r2SCAN run on Ca2Au4Zn5 (Fmmm) finished: width of hyperbolic range = 0.00 eV, mean interband ε2 from 800 to 2500 nm = 37
r2SCAN run on ordered Ga0.5Al0.5 (C2/m) finished: width of hyperbolic range = 0.00 eV, mean interband ε2 from 800 to 2500 nm = 57
r²SCAN+rVV10 run on AgNTe2 (Cmmm) finished: width of hyperbolic range = 1.51 eV, mean interband ε2 from 800 to 2500 nm = 18
r2SCAN run on Sc2Mg2Pd3 (R-3m) finished: width of hyperbolic range = 0.00 eV, mean interband ε2 from 800 to 2500 nm = 34
r2SCAN run on La2MgPd3Sn4 (P-4m2) finished: width of hyperbolic range = 0.00 eV, mean interband ε2 from 800 to 2500 nm = 23
r2SCAN run on NiRh5Zn4 (P4/mmm) finished: width of hyperbolic range = 0.00 eV, mean interband ε2 from 800 to 2500 nm = 33
r2SCAN run on SrPdCu2Ga4 (R-3m) finished: width of hyperbolic range = 0.58 eV, mean interband ε2 from 800 to 2500 nm = 25
r2SCAN run on Nb5W (Cmmm) finished: width of hyperbolic range = 0.00 eV, mean interband ε2 from 800 to 2500 nm = 19
r2SCAN run on Y2RhPtIn4 (Amm2) finished: width of hyperbolic range = 0.00 eV, mean interband ε2 from 800 to 2500 nm = 28
r2SCAN run on CaNi6P4 (P-6m2) finished: width of hyperbolic range = 0.00 eV, mean interband ε2 from 800 to 2500 nm = 38
r2SCAN run on SrNi5Sb3 (Cmcm) finished: width of hyperbolic range = 0.00 eV, mean interband ε2 from 800 to 2500 nm = 37
r2SCAN run on SrLaAu4 (Immm) finished: width of hyperbolic range = 0.00 eV, mean interband ε2 from 800 to 2500 nm = 25